Computed values

- tetragonal La₂RhCu₃Sn₄ (P-4m2): r2SCAN meta-GGA ΔEf -0.6 eV per atom
- KAuS (Cmcm): r2SCAN meta-GGA ΔEf -0.9 eV per atom
- rhombohedral BaCa₂Ta₂O₈ (R3m): HSE06 hybrid DFT (remark: doubtful: it includes the strain energy of another functional's geometry) ΔEf -3.0 eV per atom
- CaCoTa2N4 (Cmcm): r2SCAN meta-GGA ΔEf -1.1 eV per atom
- orthorhombic Fe₃Ni₂Rh₃ (Immm): r2SCAN meta-GGA ΔEf -0.1 eV per atom
- hexagonal LaY₂Si₆ (P6/mmm): r2SCAN meta-GGA ΔEf -0.6 eV per atom
- orthorhombic Au₄In₃Sb (Pmm2): GGA-PBEsol ΔEf -0.2 eV per atom
- orthorhombic La₃Ir₂Ga₉ (Immm): r2SCAN meta-GGA ΔEf -0.7 eV per atom
- Be2Zn3Se5 (R3m): PET-MAD-S 1.6 (machine-learned potential) ΔEf -0.9 eV per atom
- monoclinic Ti₂Mo₂N₅ (C2/m), spin-paired calculation: r2SCAN meta-GGA ΔEf -1.1 eV per atom
- tetragonal Ag₂AuTlTiS₄ (P-42m): optB88-vdW ΔEf -0.6 eV per atom
- orthorhombic BaZr₂O₅ (Cmmm): r2SCAN meta-GGA ΔEf -3.6 eV per atom